HSE03 run on Mg₂Sc₂Cu (I4/mmm), -1% uniaxial strain along [100] finished: calculated energy gap = 0.0 eV
DFT-r2SCAN run on NbNi₆Zn (P4/mmm) finished: shortest Ni–Ni distance = 2.50 Å, shortest Ni–Zn distance = 2.50 Å, shortest Nb–Ni distance = 2.55 Å
r²SCAN+U run on MgNi₄O₈ (R3̄m) finished: percent change in lattice parameter a per 1% change in volume = 0.18, percent expansion of the c axis for 1% volume expansion = 0.65
DFT-r2SCAN run on 6H-SiC (P63mc) finished: largest phonon frequency in the Brillouin zone = 978 cm⁻¹, highest LO phonon frequency at Γ = 978 cm⁻¹, ⟨ωph⟩ = 602 cm⁻¹, Debye temperature from the first moment of the phonon density of states = 1156 K, max. phononic bandgap width = 113 cm⁻¹, zero-point energy (ZPE) = 112.0 meV/atom [experiment: Debye temperature 1200 K (6H, 300 K); SiC (phase not stated): zone-centre LO phonon 29.15 THz]
DFT (LDA) run on Sn₅SiC₄ (Cm), at 16 GPa finished: density of electronic states g(E) within roughly 0.2 eV on either side of the Fermi level = 0.299 states/eV per atom
DFT-r2SCAN run on Ir3PdSi4 (Pm), 193Ir Mössbauer spectrum finished: average isomer shift relative to Ir metal = -0.23 mm/s
DFT-r2SCAN run on BaLu₂O₄ (Fd3̄m) finished: αe = 1.94, polaron binding energy for electrons = 122 meV, electron polaron effective mass = 0.60 mₑ, hole Fröhlich parameter αh = 3.84, polaronic binding energy of a hole = 247 meV, polaron-renormalized hole effective mass = 3.9 mₑ
r²SCAN+U+rVV10 run on Tl₂CoI₄ (P2₁/m) finished: average Bader volume of Tl = 32.9 Å3, average Bader volume of Co = 14.9 Å3, average Bader volume of I = 47.4 Å3
DFT-r2SCAN run on PtO (P4₂/mmc) finished: E_form = -0.4 eV/atom [experiment: formation enthalpy -71.2 kJ/mol, or -0.369 eV/atom (298 K)]
DFT-r2SCAN run on (112̄4) Na₂GeTeO₆ surface (P3̄1c), NaO-terminated, with GeTeO₄ beneath finished: height of occupied surface states above the valence-band maximum (VBM) = 0.36 eV, energy of the lowest unoccupied surface state below the CBM = 0.24 eV, direction-averaged surface stress (tensile positive) = 0.4 N/m
HISS run on Y3ZrTi2N6 (C2/m) finished: calculated energy gap = 0.0 eV